First-principles data

Compound & Space group & Case & Theory & Remark & Result \\
\hline
Zn$_3$In$_2$Se$_6$ & R3, No. 146 & Zn vacancy, at the chemical potential limit most favorable to the defect & r2SCAN+rVV10 with HSE06 band edges & - & formation energy in the +3 charge state with the Fermi level at the valence band maximum 1.92 eV; formation energy in the +2 charge state with the Fermi level at the valence band maximum 1.50 eV; formation energy in the 0 charge state with the Fermi level at the valence band maximum 1.32 eV; formation energy in the -1 charge state with the Fermi level at the valence band maximum 2.15 eV; formation energy in the -2 charge state with the Fermi level at the valence band maximum 3.45 eV \\
TeSO$_4$ & Ima2, No. 46 & O vacancy, Wyckoff position 8c at (0.07, 0.64, 0.5), growth conditions giving the defect its lowest formation energy & r2SCAN with HSE06 band edges & By its imaginary polar vibration the perfect crystal would distort at 0 K, and these numbers are for the undistorted form & formation energy in the +2 charge state with the Fermi level at the valence band maximum -2.52 eV; formation energy in the +1 charge state with the Fermi level at the valence band maximum -0.90 eV; formation energy in the 0 charge state with the Fermi level at the valence band maximum 1.01 eV; formation energy in the -1 charge state with the Fermi level at the valence band maximum 3.75 eV; formation energy in the -2 charge state with the Fermi level at the valence band maximum 6.58 eV \\
SrCaTeSe & R3m, No. 160 & Ca antisite on the Sr site, at the chemical potential limit most favorable to the defect & r2SCAN+rVV10 with HSE06 band edges & - & formation energy in the 0 charge state with the Fermi level at the valence band maximum -0.02 eV \\
double perovskite Ba$_2$YSbO$_6$ & - & Y vacancy, at the chemical potential limit most favorable to the defect & r2SCAN with HSE06 band edges & - & formation energy in the +1 charge state with the Fermi level at the valence band maximum 3.21 eV; formation energy in the 0 charge state with the Fermi level at the valence band maximum 4.50 eV; formation energy in the -2 charge state with the Fermi level at the valence band maximum 6.82 eV; formation energy in the -3 charge state with the Fermi level at the valence band maximum 8.08 eV \\
AgZn2GaO4 & I-42m & O vacancy, in equilibrium with the phases into which the crystal would decompose & r2SCAN with HSE06 band edges & further charges may be stable & formation energy in the +2 charge state with the Fermi level at the valence band maximum 0.81 eV; formation energy in the 0 charge state with the Fermi level at the valence band maximum 2.36 eV \\
HfSe3 & P21/m & I on Se's site, site 2e at 0.74 0.25 0.45, in the growth that favours it most & r2SCAN+rVV10 with HSE06 band edges & further charges may be stable & formation energy in the +1 charge state with the Fermi level at the valence band maximum 1.42 eV; formation energy in the 0 charge state with the Fermi level at the valence band maximum 2.33 eV \\
MgAgAs-type ScAuSn & - & Sc vacancy, at the chemical potential limit most favorable to the defect & r2SCAN with HSE06 band edges & further charges may be stable & formation energy in the -3 charge state with the Fermi level at the valence band maximum 1.53 eV \\
Cd2Sn2AsP3 & C2 & C on P's site, site 2b at 0 0.75 0.5, in the growth that favours it most & r2SCAN+rVV10 with HSE06 band edges & - & formation energy in the 0 charge state with the Fermi level at the valence band maximum 3.11 eV; formation energy in the -1 charge state with the Fermi level at the valence band maximum 3.13 eV \\
4H-ZnS & - & native Zn interstitial, at the chemical potential limit most favorable to the defect & r2SCAN with HSE06 band edges & further charges may be stable & formation energy in the +2 charge state with the Fermi level at the valence band maximum -1.25 eV; formation energy in the +1 charge state with the Fermi level at the valence band maximum 1.01 eV; formation energy in the 0 charge state with the Fermi level at the valence band maximum 3.40 eV \\
rutile GeO$_2$ & - & H at an interstitial site, at the chemical potential limit most favorable to the defect & r2SCAN with HSE06 band edges & - & formation energy in the +1 charge state with the Fermi level at the valence band maximum -1.41 eV; formation energy in the 0 charge state with the Fermi level at the valence band maximum 2.31 eV \\
ε-MoO$_3$ & - & Sb replacing Mo, reservoirs: phases into which the host would decompose & r2SCAN+rVV10 with HSE06 band edges & - & formation energy in the +3 charge state with the Fermi level at the valence band maximum 0.16 eV; formation energy in the +2 charge state with the Fermi level at the valence band maximum 0.21 eV; formation energy in the +1 charge state with the Fermi level at the valence band maximum 1.29 eV; formation energy in the 0 charge state with the Fermi level at the valence band maximum 2.38 eV; formation energy in the -1 charge state with the Fermi level at the valence band maximum 4.44 eV \\
Cd2ZnTe2Se & Cmc21 & Te on Se's site, in the growth that favours it most & r2SCAN+rVV10 with HSE06 band edges & - & formation energy in the 0 charge state with the Fermi level at the valence band maximum -0.07 eV \\
Ag$_2$InGaO$_4$ & P$\bar{3}$m1, No. 164 & Ag antisite on the In site, reservoirs: phases into which the host would decompose & r2SCAN with HSE06 band edges & - & formation energy in the 0 charge state with the Fermi level at the valence band maximum 1.05 eV; formation energy in the -1 charge state with the Fermi level at the valence band maximum 2.58 eV; formation energy in the -2 charge state with the Fermi level at the valence band maximum 4.94 eV \\
chalcopyrite ZnSiAs$_2$ & I$\bar{4}$2d, No. 122 & Al replacing Zn, at the chemical potential limit most favorable to the defect & r2SCAN with HSE06 band edges & further charges may be stable & formation energy in the +1 charge state with the Fermi level at the valence band maximum -0.34 eV; formation energy in the 0 charge state with the Fermi level at the valence band maximum 1.39 eV \\
MnP$_4$ & Cc, No. 9 & Se replacing P, Wyckoff site 4a, (x, y, z) = (0.2, 0.25, 0.44), atomic chemical potentials minimizing the defect formation energy & r2SCAN with HSE06 band edges & further charges may be stable & formation energy in the +1 charge state with the Fermi level at the valence band maximum 0.31 eV; formation energy in the 0 charge state with the Fermi level at the valence band maximum 1.46 eV \\
ordered ZnTe$_{0.25}$Se$_{0.75}$ & R3m, No. 160 & Se vacancy, Wyckoff site 3a, (x, y, z) = (0, 0, 0.56), atomic chemical potentials minimizing the defect formation energy & r2SCAN+rVV10 with HSE06 band edges & further charges may be stable & formation energy in the +2 charge state with the Fermi level at the valence band maximum 1.39 eV; formation energy in the +1 charge state with the Fermi level at the valence band maximum 2.30 eV; formation energy in the 0 charge state with the Fermi level at the valence band maximum 2.29 eV; formation energy in the -1 charge state with the Fermi level at the valence band maximum 3.72 eV; formation energy in the -2 charge state with the Fermi level at the valence band maximum 4.82 eV; formation energy in the -3 charge state with the Fermi level at the valence band maximum 7.27 eV \\
CsGaSe$_3$ & P2$_1$/c, No. 14 & Sb replacing Se, 4e (0.05, 0.68, 0.86), under optimal growth conditions for forming this defect & r2SCAN+rVV10 with HSE06 band edges & further charges may be stable & formation energy in the +1 charge state with the Fermi level at the valence band maximum 1.05 eV; formation energy in the 0 charge state with the Fermi level at the valence band maximum 1.93 eV; formation energy in the -1 charge state with the Fermi level at the valence band maximum 2.81 eV \\
CaSc$_2$S$_4$ & Pnma, No. 62 & native Sc interstitial, at the chemical potential limit most favorable to the defect & r2SCAN with HSE06 band edges & further charges may be stable & formation energy in the +3 charge state with the Fermi level at the valence band maximum -1.71 eV; formation energy in the +2 charge state with the Fermi level at the valence band maximum -0.18 eV; formation energy in the +1 charge state with the Fermi level at the valence band maximum 1.68 eV \\
Ca3SbBO3 & P63/mmc & La on Ca's site, site 2b at 0 0 0.25, in the growth that favours it most & r2SCAN with HSE06 band edges & further charges may be stable & formation energy in the +1 charge state with the Fermi level at the valence band maximum -0.93 eV \\
Ag$_2$SnSeS$_2$ & Cmc2$_1$, No. 36 & F replacing Se, at the chemical potential limit most favorable to the defect & r2SCAN+rVV10 with HSE06 band edges & - & formation energy in the +1 charge state with the Fermi level at the valence band maximum 0.89 eV; formation energy in the 0 charge state with the Fermi level at the valence band maximum 1.46 eV; formation energy in the -1 charge state with the Fermi level at the valence band maximum 2.06 eV \\
LiNbO3-type ZnTiO$_3$ & R3c, No. 161 & Al replacing Zn, at the chemical potential limit most favorable to the defect & r2SCAN with HSE06 band edges & further charges may be stable & formation energy in the +1 charge state with the Fermi level at the valence band maximum -2.94 eV \\
BiO2 & C2/c & Cl on O's site, site 8f at 0.18 0.44 0.66, in equilibrium with the phases into which the crystal would decompose & r2SCAN with HSE06 band edges & further charges may be stable & formation energy in the +1 charge state with the Fermi level at the valence band maximum 0.60 eV; formation energy in the -1 charge state with the Fermi level at the valence band maximum 4.88 eV \\
Ga$_3$O$_3$(PO$_4$) & R3m, No. 160 & native Ga interstitial, at the chemical potential limit most favorable to the defect & r2SCAN with HSE06 band edges & further charges may be stable & formation energy in the +3 charge state with the Fermi level at the valence band maximum -6.56 eV; formation energy in the +2 charge state with the Fermi level at the valence band maximum -2.30 eV; formation energy in the +1 charge state with the Fermi level at the valence band maximum 0.94 eV \\
ordered Cd$_{0.5}$Zn$_{0.5}$S & Pmc2$_1$, No. 26 & N replacing S, 2b (0.5 0.35 0.85), allowed μ$_i$ giving the lowest defect E$_{form}$ & r2SCAN with HSE06 band edges & - & formation energy in the +3 charge state with the Fermi level at the valence band maximum 3.08 eV; formation energy in the +2 charge state with the Fermi level at the valence band maximum 2.93 eV; formation energy in the 0 charge state with the Fermi level at the valence band maximum 3.06 eV; formation energy in the -1 charge state with the Fermi level at the valence band maximum 3.77 eV \\